Computed values

formula  symmetry  case  functional  remark  specific surface energy [J/m^2]
La5Ag4Al  P4/mmm  (110) surface, 10.6 Å film  DFT-LDA  doubtful: it includes the strain energy of another functional's geometry  0.95
IrSn4  #125  (1 0 0) slab, film thickness 12.7 Å  HSEsol  doubtful: it includes the strain energy of another functional's geometry  1.19
AsCl3  #19  (1 1 0) slab  r²SCAN+rVV10  -  0.13
Ba3Lu4O9  R32  (0001) surface, ending in Lu over 3 O  r²SCAN  -  1.48
face-centered cubic Sm  -  (1 1 0) slab, outermost layer a half layer of Sm, subsurface Sm  r²SCAN  -  1.00
AlPtTa  #216  (1 1 0) slab, film thickness 10.6 Å  rMS-RPBEl  doubtful: it includes the strain energy of another functional's geometry  2.49
AgAuCl4  #15  (1 0 0) slab, outermost layer Cl, subsurface Cl and AgAu  r²SCAN+rVV10  -  0.13
BeTe2Zn  #33  (2 1 0) slab  r²SCAN+rVV10  -  0.46
Ca7Pd8Y  #221  (1 1 0) slab  r²SCAN  -  0.82
Co15Ga16Hf  #225  (1 0 0) slab  r²SCAN  -  1.86
Cd6In  P4/mmm  (111) surface  r²SCAN  -  0.40
Co2Ni2Pd  #166  (10-11) slab, film thickness 4.4 Å  GGA-PBEsol  -  2.47
HgZnS2  Pmc21  (010) surface, 20.7 Å film  vdW-DF-C09  -  0.47
CaNb2O6  #60  (3 1 0) slab  GGA-PBEsol  -  0.99
B8Nb7Ru6  #175  (21-30) slab, outermost layer Nb (out of Nb3B2), subsurface Ru, a half layer of Nb4B4, B, Ru, Ru, Nb2B2 (out of Nb3B2) and Ru  r²SCAN  -  3.45
ordered Zr0.5Ti0.5N  #166  (10-11) slab, outermost layer a half layer of Ti, subsurface N  r²SCAN  -  2.37